First-principles data

According to vdW-DF-cx, C40 CrSi2 [P6_222] has a unit cell volume of 105.5 Å³ and a number of formula units Z of 3.
According to r²SCAN, hexagonal HfZr2S [P-6m2] has a volume of the unit cell of 83.64 Å³ and a number of atoms in the cell of 4.
According to r²SCAN, tetragonal Y3In2 [P4/mbm] has a volume of the conventional unit cell of 290.1 Å³ and a number of atoms in the cell of 10.
At the GGA-PBEsol level, ε-FeSi [P2_13] shows a unit-cell volume of 86.43 Å³ and a number of formula units Z of 4.
At the r²SCAN level, Bi6ZnO7(PO4)2 [C2] shows a volume of the conventional unit cell of 1378 Å³ and a number of atoms in the cell of 96.
At the rVV10 level, tetragonal BaC2 [I4/mmm] shows a cell volume V (Z = 2) of 138.1 Å³ and a volume per atom of 23.02 Å³.
According to r2SCAN+SOC, Mg2Sc2Ag3 [R-3m] has a conventional cell volume (hexagonal axes, 21 atoms) of 430.7 Å³.
According to SG4, cubic TaMnCoGa [F-43m] has a conventional cell volume (Z = 4) of 203.1 Å³.
At the r²SCAN level, BaSn3S4 [Cmmm] shows a unit cell volume (Z = 2) of 429.5 Å³ and a volume per atom of 26.85 Å³.
According to PET-OMat-S (machine-learned potential), monoclinic Na3YCl6 has a unit cell volume (20 atoms) of 523.2 Å³.
According to PET-OMAD-S (machine-learned potential), triclinic BaI4 [P-1] has a unit-cell volume of 453.8 Å³ and a number of atoms in the cell of 10.
At the GGA-PBEsol level, cubic Hf3UN4 [Pm-3m] shows a unit-cell volume of 96.20 Å³, a number of atoms in the cell of 8 and a volume per atom of 12.03 Å³.